Simulation summary

Formula & Space group & System & Method & Remark & Result & experimental value \\
\hline
rhombohedral RbBrO3 & R3m, no. 160 & - & r²SCAN & - & formation energy -0.7 eV/atom & formation enthalpy = -367 kJ/mol (298.15 K) \\
Na2SeO3 & P21/c & - & r²SCAN & - & hole eff. mass (10° from ab-plane normal) 2.4 m₀; m*_h,b 3.5 m₀; hole effective mass at 10° from the a axis 3.5 m₀ & - \\
rhombohedral PNSe & R3m, no. 160 & spin-unpolarized & r2SCAN+rVV10 & - & formation energy -0.2 eV/atom & - \\
(0001)-oriented rhombohedral Sc4Ir2Rh surface & R-3m, no. 166 & film thickness 21.9 Å & HSE12s & doubtful: it includes the strain energy of another functional's geometry & surface formation energy 1.2 J m-2 & - \\
monoclinic Y3Ru2Ga4 & C2/m, no. 12 & - & r²SCAN & - & L* value 76; colour parameter a* 0.00; CIELAB b* 3; C* value in CIELAB color space 3 & - \\
tetragonal Pu2Ni2Sn & P4/mbm, no. 127 & - & r²SCAN & - & Drude plasma energy ħΩ_p 1.23 eV; Fermi-surface rms average of v_F 0.91 ×10⁵ m/s; ρ·λ 34.4 ×10⁻¹⁶ Ω m²; ω_p,min 1.22 eV; largest intraband plasma frequency 1.23 eV; ρ × λ (best axis) 33.9 ×10⁻¹⁶ Ω m² & - \\
NbN/CdZnTe2(110) Schottky junction & - & - & r2SCAN with HSE06 band edges & this method failed a lab check: a barrier's change between two contacts on one III–V crystal; this method failed a lab check: a barrier's change between two nitrides or other such compounds on Si or Ge & electron barrier height 0.66 eV; hole barrier height 0.82 eV & - \\
monoclinic Fe2Pt3Ni & C2/m, no. 12 & - & r²SCAN & - & mean density of states in a window of roughly ±0.2 eV centred on E_F 0.563 states/eV per atom; spin polarization ratio near the Fermi energy -54.90 %; largest local magnetic moment (spin contribution) 3.436 μB & - \\